First-principles data

When silver tetraiodomercurate (P4̄m2, No. 115) is calculated with r2SCAN+rVV10, the unit-cell volume is 245.6 Å³ and the number of formula units Z is 1.

We ran r2SCAN meta-GGA on BCu₁₅S₂₀Sb₄ (I4̄, No. 82) and found that its unit-cell volume is 1483 Å³ and its number of formula units Z is 2.

When AlAsGa₂S₃ (Cm, No. 8) is calculated with r2SCAN+rVV10, the unit-cell volume is 309.8 Å³ and the number of atoms in the cell is 14.

When the zirconium molybdenum carbide ZrMoC (I4₁md, No. 109) is calculated with PET-OMat-S (machine-learned potential), the unit-cell volume (12 atoms) is 178.2 Å³ and the volume per atom is 14.85 Å³.

When intermetallic Pt₂ZnGa (P4/mmm, No. 123) is calculated with r2SCAN meta-GGA, the unit-cell volume is 57.76 Å³ and the number of atoms in the cell is 4.

When half-Heusler PdSnZr is calculated with MACE-MPA-0+D3(BJ) (machine-learned potential), the unit-cell volume (12 atoms) is 252.6 Å³.

We ran r2SCAN meta-GGA on HfZrTi2Pd2 (P4mm) and found that its unit-cell volume is 107.0 Å³ and its number of atoms in the cell is 6.

We ran r2SCAN meta-GGA on Ag₂LiMgSc₈Zn₄ (P2/m, No. 10) and found that its unit-cell volume (16 atoms) is 314.5 Å³ and its volume per atom is 19.66 Å³.